DFT results

| compound | symmetry | method | result |
|---|---|---|---|
| NbMo5 intermetallic | C2/m | GGA-PBEsol | unit cell volume 187.7 Å³; number of atoms in the cell 12 |
| Li2 O6 Te1 Ti1 | Fm-3m | r²SCAN | conventional cell volume 444.0 Å³; number of atoms in the cell 40; volume per atom 11.10 Å³ |
| As1 F4 O4 P3 | P1 | rVV10 | unit cell volume (Z = 1) 192.2 Å³ |
| Al5 As2 P2 Sb1 | R3m | DFT-LDA | volume of the unit cell (hexagonal axes) 684.5 Å³; number of formula units Z 3 |
| CoFe8Pd3 intermetallic | P2/m | EAM (force field) | unit cell volume 151.2 Å³; number of formula units Z 1; volume per atom 12.60 Å³ |
| CaAl2TiO6 | R-3 | PET-OMat-S (machine-learned potential) | cell volume (hexagonal axes) 362.6 Å³; number of atoms in the cell 30 |
| As1 Au1 Sb2 | Pmm2 | r²SCAN | unit cell volume (4 atoms) 95.96 Å³ |
| silver copper oxide (AgCuO2) | C2/m | GGA-PBEsol | volume of the unit cell (8 atoms) 95.05 Å³ |
| atokite (Pd3Sn) | - | GGA-PBEsol | unit cell volume (4 atoms) 62.85 Å³ |
| SrMnN2 | P21/c | r²SCAN | conventional cell volume 230.9 Å³; number of atoms in the cell 16 |
| calcium platinum germanide (Ca2Pt2Ge) | C2/c | r²SCAN | unit cell volume 420.6 Å³; number of atoms in the cell 20; volume per atom 21.03 Å³ |
| Mn2CoCuAl4 intermetallic | Pmmm | PET-OMat-S (machine-learned potential) | cell volume 102.2 Å³; number of formula units Z 1 |